{"formula": "orthorhombic Ba₂CaCu₄O₈", "sg": "Cmmm", "xc": "r²SCAN", "N(E_F) [per eV per atom]": 0.23}
{"formula": "hexagonal Mg₄Pt₂GaAl", "sg": "P6̄m2", "xc": "r²SCAN", "N(E_F) [per eV per atom]": 0.27}
{"formula": "orthorhombic HfTa₃Co₂", "sg": "Fmm2", "xc": "r²SCAN", "N(E_F) [per eV per atom]": 0.83}
{"formula": "monoclinic Zr₂IrZn", "sg": "P2₁/m", "xc": "r²SCAN", "N(E_F) [per eV per atom]": 0.44}
{"formula": "tetragonal CaRhGe₃", "sg": "I4mm", "xc": "r²SCAN", "N(E_F) [per eV per atom]": 0.33}
{"formula": "hexagonal FePt₅", "sg": "P6̄2m", "xc": "r²SCAN", "N(E_F) [per eV per atom]": 0.68}
{"formula": "hexagonal KNa₂", "sg": "P6₃/mmc", "xc": "r²SCAN", "N(E_F) [per eV per atom]": 0.56}
{"formula": "monoclinic Hf₃Zr₂Sb₂", "sg": "C2/m", "xc": "r²SCAN", "N(E_F) [per eV per atom]": 0.74}
{"formula": "hexagonal La₁₀Ga₃Te₃", "sg": "P6̄2m", "xc": "r²SCAN", "N(E_F) [per eV per atom]": 0.83}
{"formula": "triclinic V₂Ni₈Pd", "sg": "P1̄", "xc": "r²SCAN", "N(E_F) [per eV per atom]": 0.84}
{"formula": "hexagonal Lu₂In", "sg": "P6₃/mmc", "xc": "r²SCAN", "N(E_F) [per eV per atom]": 0.93}
{"formula": "triclinic Pd₃Pt₂Au₂", "sg": "P1̄", "xc": "r²SCAN", "N(E_F) [per eV per atom]": 1.23}
{"formula": "monoclinic Cs₃Tl₂NpSe₆", "sg": "C2/m", "xc": "r2SCAN+rVV10", "N(E_F) [per eV per atom]": 0.43}
{"formula": "tetragonal Hf₂Au₃", "sg": "I4/mmm", "xc": "r²SCAN", "N(E_F) [per eV per atom]": 0.66}
{"formula": "orthorhombic PtSn₄", "sg": "Ccce", "xc": "r²SCAN", "N(E_F) [per eV per atom]": 0.29}
{"formula": "trigonal ScPt₃Zn₂", "sg": "P3̄m1", "xc": "r²SCAN", "N(E_F) [per eV per atom]": 0.46}